1. CdGaAlS4 (I-4, no. 82): HSE06 volume of the conventional unit cell (Z = 2) 321.6 Å³, volume per atom 22.97 Å³
2. Ag9Al5Zn (R3): HSE06 unit-cell volume (hexagonal axes, 45 atoms) 821.6 Å³
3. As2GaN3 (P3m1, no. 156): LDA (remark: doubtful: it relaxed to a cell whose proportions differ from the given one's by over 8%) volume of the unit cell (6 atoms) 89.05 Å³
4. ordered Si2.5Ge0.5C (P-42m, no. 111): LDA conventional cell volume (8 atoms) 114.8 Å³
5. CdMnO2 (R3m, no. 160): MACE-MPA-0 (machine-learned potential) (remark: not the ground state) unit cell volume (hexagonal axes, Z = 3) 186.9 Å³, volume per atom 15.57 Å³
6. Ir2Al9 (P2_1/c, no. 14): PET-OMat-S (machine-learned potential) unit-cell volume 362.4 Å³, number of atoms in the cell 22
7. C16H28CuN2O2 (C2/c, no. 15): r2SCAN+D3(BJ) conventional cell volume 1684 Å³, number of formula units Z 4
8. Zr2CuSb3 (P-4m2, no. 115): r2SCAN unit cell volume (Z = 1) 133.1 Å³
9. MgNiSi (P4/nmm): PBEsol volume of the conventional unit cell 88.78 Å³, number of formula units Z 2
10. ordered Sr0.75Ca0.25F2 (I4/mmm, no. 139): HSE12s volume of the unit cell (24 atoms) 369.7 Å³, volume per atom 15.40 Å³
11. Ti4MoCu (P4/mmm, no. 123): r2SCAN unit-cell volume 94.32 Å³, number of formula units Z 1
12. LuYO2Cl2 (P4mm, no. 99): r2SCAN+rVV10 cell volume 97.38 Å³, number of formula units Z 1
13. TiCl4 (P2/c, no. 13): PBE+D3(BJ) cell volume 246.0 Å³, number of formula units Z 2, volume per atom 24.60 Å³
14. La2MnIr3Ge4 (P-4m2, no. 115): r2SCAN unit cell volume 190.0 Å³, number of atoms in the cell 10
15. Cs2PtSSe (Imm2): r2SCAN volume of the conventional unit cell (Z = 2) 308.5 Å³
16. PbZrO3 (P4mm, no. 99): r2SCAN cell volume V 73.16 Å³, number of atoms in the cell 5